Calculated properties

trigonal sodium calcium molybdenum fluoride NaCaMoF$_6$ in P$\bar{3}$1c, #163 by r2SCAN+U => energy above hull 49 meV/atom, density 3.48 g/cm³
monoclinic potassium yttrium bismuth telluride K$_3$YBi$_2$Te$_6$ in C2/m, #12 by r2SCAN+rVV10 => energy above hull 3 meV/atom, cohesive energy 3.31 eV/atom, density 5.35 g/cm³, formation energy with spin-orbit coupling -0.991 eV/atom
monoclinic yttrium silver scandium selenide YAg$_2$ScSe$_4$ in P2/m, #10 by r²SCAN => energy above hull 49 meV/atom, cohesive energy 4.31 eV/atom, density 5.97 g/cm³
triclinic AsTeSe$_2$ in P1, #1 by r2SCAN+rVV10 => energy above hull 67 meV/atom, cohesive energy 2.77 eV/atom, density 4.70 g/cm³, formation energy with spin-orbit coupling -0.026 eV/atom
monoclinic bismuth copper tantalum oxide Bi$_2$CuTaO$_6$ in P2$_1$/c, #14 by r²SCAN => energy above hull 101 meV/atom, cohesive energy 5.11 eV/atom, density 9.02 g/cm³, formation energy with spin-orbit coupling -1.666 eV/atom
triclinic PdNa$_4$P$_2$S$_8$ in P$\bar{1}$, #2 by r²SCAN => energy above hull 0.0 meV/atom, cohesive energy 3.47 eV/atom, density 2.53 g/cm³
triclinic BaBS$_3$ in P1, #1 by r2SCAN+rVV10 => energy above hull 55 meV/atom, cohesive energy 4.84 eV/atom, density 3.24 g/cm³
orthorhombic tungsten molybdenum selenide WMoSe$_4$ in Cmm2, #35 by r2SCAN+rVV10 => energy above hull 6 meV/atom, cohesive energy 4.88 eV/atom, density 7.85 g/cm³, formation energy with spin-orbit coupling -0.667 eV/atom
tetragonal ZnGdSbO in P4/nmm, #129 by r²SCAN => energy above hull 0.0 meV/atom, cohesive energy 4.56 eV/atom, density 7.53 g/cm³, formation energy with spin-orbit coupling -1.837 eV/atom
monoclinic calcium gallium molybdenum oxide CaGa$_2$MoO$_6$ in C2/c, #15 by r2SCAN+U => energy above hull 57 meV/atom, density 4.99 g/cm³
MnH10C8O12 in P-1 by r2SCAN+U+rVV10 => energy above hull 197 meV/atom, density 2.06 g/cm³
α-strontium pyrovanadate in P$\bar{1}$, #2 by r²SCAN => energy above hull 0.0 meV/atom, cohesive energy 6.02 eV/atom, density 4.04 g/cm³
monoclinic yttrium metaphosphate in Cc, #9 by r²SCAN => energy above hull 12 meV/atom, cohesive energy 5.79 eV/atom, density 2.82 g/cm³
tetragonal Zr$_3$Ni$_4$Bi$_4$ intermetallic in I$\bar{4}$2m, #121 by r²SCAN => energy above hull 0.0 meV/atom, cohesive energy 4.52 eV/atom, density 9.48 g/cm³, formation energy with spin-orbit coupling -0.399 eV/atom
monoclinic TaTl$_2$Br$_4$Cl$_2$ in C2/m, #12 by r2SCAN+rVV10 => energy above hull 19 meV/atom, cohesive energy 3.57 eV/atom, density 6.22 g/cm³, formation energy with spin-orbit coupling -1.124 eV/atom
hexagonal MoWTe$_2$Se$_2$ in P$\bar{6}$m2, #187 by r2SCAN+rVV10 => energy above hull 71 meV/atom, cohesive energy 4.52 eV/atom, density 8.33 g/cm³, formation energy with spin-orbit coupling -0.373 eV/atom
rhombohedral barium strontium tin oxide Ba$_4$SrSn$_5$O$_{15}$ in R$\bar{3}$m, #166 by r²SCAN => energy above hull 8 meV/atom, cohesive energy 5.21 eV/atom, density 7.00 g/cm³, formation energy with spin-orbit coupling -2.453 eV/atom
triclinic SbICl$_4$ in P1, #1 by r2SCAN+rVV10 => energy above hull 95 meV/atom, cohesive energy 2.31 eV/atom, density 3.17 g/cm³, formation energy with spin-orbit coupling -0.731 eV/atom
monoclinic MgAlO$_5$As in C2/c, #15 by r²SCAN => energy above hull 54 meV/atom, cohesive energy 5.19 eV/atom, density 3.82 g/cm³
orthorhombic gallium americium oxide GaAm$_3$O$_6$ in Cmc2$_1$, #36 by r²SCAN => energy above hull 0.0 meV/atom, cohesive energy 5.63 eV/atom, density 10.19 g/cm³, formation energy with spin-orbit coupling -2.995 eV/atom
triclinic C$_{36}$H$_{12}$F$_4$N$_4$ in P$\bar{1}$, #2 by r2SCAN+rVV10 => energy above hull 357 meV/atom, cohesive energy 5.87 eV/atom, density 1.60 g/cm³
monoclinic GeSi in C2/m, #12 by r²SCAN => energy above hull 54 meV/atom, cohesive energy 4.22 eV/atom, density 3.82 g/cm³
tetragonal TlFeP$_2$O$_8$ in I$\bar{4}$m2, #119 by r2SCAN+U => energy above hull 92 meV/atom, density 5.70 g/cm³, formation energy with spin-orbit coupling -1.928 eV/atom
monoclinic NbCsOCl$_4$ in C2, #5 by r2SCAN+rVV10 => energy above hull 15 meV/atom, cohesive energy 4.37 eV/atom, density 3.52 g/cm³